Crystal	Symmetry	Method	Result
MgCdS2O8	Amm2	DFT-PBEsol	conventional cell volume 283.7 Å³; number of formula units Z 2
AgCuMgSiSe4	I-4	hybrid DFT (HSE06)	conventional cell volume (16 atoms) 378.8 Å³
Sb4AlNAs4	I-4	rev-vdW-DF2	conventional cell volume 509.0 Å³; number of atoms in the cell 20; volume per atom 25.45 Å³
ScTi2Ga4	I4/mmm	DFT (r2SCAN)	conventional cell volume 234.2 Å³; number of formula units Z 2
ZnSnO3	R-3c	MACE-MPA-0 (machine-learned potential)	conventional cell volume (hexagonal axes) 356.9 Å³; number of formula units Z 6
LuScPd	P-62m	DFT (r2SCAN)	conventional cell volume (Z = 3) 197.8 Å³; volume per atom 21.98 Å³
GaAl5P6	Pm	GFN1-xTB (tight binding)	conventional cell volume 259.2 Å³; number of atoms in the cell 12
Mg2RhAl3	P63/mmc	optB86b-vdW	conventional cell volume 201.5 Å³; number of formula units Z 2
KHClI	Pm	PBEsol+D3(BJ)	conventional cell volume 129.7 Å³; number of atoms in the cell 4
La8P4S3	C2/m	r2SCAN+rVV10	conventional cell volume (30 atoms) 842.1 Å³
Fe2CoPd3	P2/m	optPBE-vdW	conventional cell volume 82.78 Å³; number of atoms in the cell 6
Ni3MnO5	C2/m	r2SCAN+U	conventional cell volume (Z = 4) 354.6 Å³; volume per atom 9.850 Å³
ZrTi3Ta2Ge4	Amm2	PET-OMat-S (machine-learned potential)	conventional cell volume 337.9 Å³; number of atoms in the cell 20; volume per atom 16.89 Å³
Sn2PbSi5	Cmm2	GFN1-xTB (tight binding)	conventional cell volume (Z = 2) 410.1 Å³
NiGeRuO5	Pnma	r2SCAN+U	conventional cell volume (Z = 4) 375.0 Å³; volume per atom 11.72 Å³
Ba2BiScO5	I4mm	DFT (r2SCAN)	conventional cell volume 302.8 Å³; number of formula units Z 2